Computed values

hieratite (K2SiF6), +0.8% uniaxial strain along [001]
functional: r²SCAN+D3(BJ)
remark: doubtful
hole mass (harmonic mean over directions): 6.482 m_e

bromellite (BeO)
functional: GGA-PBE
hole mass (harmonic mean over directions): 0.904 m_e

ordered In0.375Ga0.25Al0.375P (Cm, no. 8), -1.5% biaxial strain in the (001) plane
functional: GGA-PBEsol
hole mass (harmonic mean over directions): 0.251 m_e
energy relative to the unstrained cell: 5.064 meV/atom
mean in-plane stress, positive in tension: -2.438 GPa

tetragonal rutile SnO2, at 12 GPa
functional: GGA-PBEsol
hole mass (harmonic mean over directions): 1.313 m_e

ordered Sc0.5Al0.5N (P-4m2, no. 115), +1.5% biaxial strain in the (100) plane
functional: LDA
hole mass (harmonic mean over directions): 1.843 m_e

AlGa2As3 (I-4m2, no. 119)
functional: GGA-PBEsol
hole mass (harmonic mean over directions): 0.126 m_e

BaSrZr2O6 (Imm2)
functional: GGA-PBEsol
remark: doubtful
hole mass (harmonic mean over directions): 2.436 m_e

PdLi2O2 (Immm, no. 71)
functional: GGA-PBEsol
remark: doubtful
hole mass (harmonic mean over directions): 2.235 m_e